- FeB-type HfSi (Pnma): r²SCAN unit cell volume (Z = 4) 135.4 Å³